Calculated properties

sodium rhodium fluoride (Na2RhF5) (space group Cmcm)
functional: r²SCAN
computed minimum direct energy gap: 1.11 eV

Al4SbAs3 (space group P-43m)
functional: HSE06
computed minimum direct energy gap: 1.36 eV
computed band gap including spin-orbit coupling: 1.21 eV
computed lowest direct bandgap including spin-orbit interaction: 1.21 eV

CeScI6 (space group P-31m)
functional: HSE06
computed minimum direct energy gap: 2.40 eV

ZrAc2N2S2 (space group I4/mmm)
functional: HSE06
computed minimum direct energy gap: 1.90 eV
computed band gap including spin-orbit coupling: 1.83 eV
computed lowest direct bandgap including spin-orbit interaction: 1.83 eV

BaMnCO3F2 (space group P63/m)
functional: HSE06
computed minimum direct energy gap: 5.72 eV

Ag2MgSiTe4 (space group I-42m)
functional: HSE06
computed minimum direct energy gap: 1.43 eV
computed band gap including spin-orbit coupling: 1.20 eV
computed lowest direct bandgap including spin-orbit interaction: 1.20 eV

ZrCu2Te2S (space group C2/m)
functional: HSE06
computed minimum direct energy gap: 0.49 eV
computed band gap including spin-orbit coupling: 0.08 eV
computed lowest direct bandgap including spin-orbit interaction: 0.42 eV

marcasite-type osmium diphosphide (space group Pnnm), at the r2SCAN geometry
functional: r2SCAN0
computed minimum direct energy gap: 2.62 eV

Sr3(BO3)2 (space group R-3c)
functional: HSE06
computed minimum direct energy gap: 6.32 eV
computed band gap including spin-orbit coupling: 6.29 eV

lanthanum magnesium manganese oxide (La2MgMnO6) (space group R-3)
functional: HSE06
computed minimum direct energy gap: 4.18 eV

francium manganese fluoride (FrMnF3) (space group Pm-3m)
functional: HSE06
computed minimum direct energy gap: 5.91 eV
computed band gap including spin-orbit coupling: 5.86 eV

NaGaH3 (space group P21/c)
functional: HSE06
computed minimum direct energy gap: 4.63 eV